PBEsol gives Hf1 Pt1 (space group P4/mmm) a volume of the conventional unit cell of 35.21 Å³, a number of formula units Z of 1 and a volume per atom of 17.60 Å³.
r2SCAN predicts that Fr1 Nb1 O3 (space group P-1) has a unit cell volume of 397.2 Å³, a number of formula units Z of 4 and a volume per atom of 19.86 Å³.
r2SCAN predicts that N6 Ti1 Zr5 (space group P6_3/mcm) has a volume of the conventional unit cell (24 atoms) of 279.8 Å³.
PBEsol gives ordered NbAs0.25P0.75 (space group Cm) a unit cell volume (32 atoms) of 509.9 Å³ and a volume per atom of 15.93 Å³.
r2SCAN+D3(BJ) gives HgI (space group P63mc) a unit-cell volume (4 atoms) of 153.6 Å³ and a volume per atom of 38.41 Å³.
HSE06 predicts that Be1 Hg1 Se3 Zn1 (space group Imm2) has a unit cell volume of 273.9 Å³, a number of formula units Z of 2 and a volume per atom of 22.82 Å³.
HSE06 gives Cs1 F3 V1 (space group Pm-3m) a volume of the unit cell (5 atoms) of 79.00 Å³ and a volume per atom of 15.80 Å³.
SevenNet-0+D3(BJ) (machine-learned potential) gives indium sesquitelluride (In2Te3) (space group Cm) a cell volume V of 349.4 Å³ and a number of atoms in the cell of 10.
r2SCAN gives C49 HfSi2 (space group Cmcm) a cell volume of 194.2 Å³ and a number of formula units Z of 4.
PBEsol gives La1 Ti3 (space group Cmmm) a unit cell volume of 154.2 Å³, a number of atoms in the cell of 8 and a volume per atom of 19.28 Å³.
r2SCAN+rVV10 predicts that Bi2 Sb1 Te6 Y1 (space group Pm) has a cell volume V (10 atoms) of 345.6 Å³ and a volume per atom of 34.56 Å³.
r2SCAN+rVV10 predicts that La4 Ni1 Sb5 (space group P4/nmm) has a conventional cell volume (80 atoms) of 2449 Å³.
revM06 predicts that Cd2 S1 Se1 (space group P-4m2) has a cell volume of 108.9 Å³, a number of formula units Z of 1 and a volume per atom of 27.22 Å³.
r2SCAN predicts that Li1 Pd1 Te1 (space group F-43m) has a volume of the unit cell (12 atoms) of 237.7 Å³ and a volume per atom of 19.81 Å³.
PET-OMat-S+D3(BJ) (machine-learned potential) predicts that Br2 Cl3 I1 Pt2 (space group Cc) has a cell volume V of 851.8 Å³ and a number of formula units Z of 4.
r2SCAN gives strontium titanium oxide (SrTiO3) (space group R-3c) a unit-cell volume (hexagonal axes, Z = 6) of 357.6 Å³ and a volume per atom of 11.92 Å³.
PBEsol predicts that Au2 In1 Pd7 Sn2 (space group Cm) has a cell volume (Z = 2) of 391.8 Å³.
PET-OMAD-S+D3(BJ) (machine-learned potential) gives ordered CdSe0.4Te0.6 (space group R3m) a unit-cell volume (hexagonal axes) of 917.8 Å³ and a number of atoms in the cell of 30.
r2SCAN predicts that As1 Nb1 Ru1 (space group P-62m) has a volume of the conventional unit cell of 138.3 Å³ and a number of formula units Z of 3.
r2SCAN+D3(BJ) gives Hf4 S6 Se4 V1 (space group P3m1) a conventional cell volume of 338.9 Å³ and a number of formula units Z of 1.
r2SCAN+rVV10 predicts that hollandite titanium(IV) oxide (space group I4/m) has a unit-cell volume (24 atoms) of 304.6 Å³ and a volume per atom of 12.69 Å³.
LDA predicts that SrFeCO2 (space group P4/mmm) has a unit cell volume of 55.28 Å³, a number of atoms in the cell of 5 and a volume per atom of 11.06 Å³.
PET-MAD-S 1.6 (machine-learned potential) gives Mo1 Ta2 Ti1 (space group Pm-3m) a unit-cell volume of 276.4 Å³ and a number of formula units Z of 4.
SevenNet-l3i5+D3(BJ) (machine-learned potential) predicts that Se1 Te2 (space group P6_3mc) (remark: doubtful: it relaxed to a cell whose proportions differ from the given one's by over 8%) has a unit cell volume (6 atoms) of 168.0 Å³.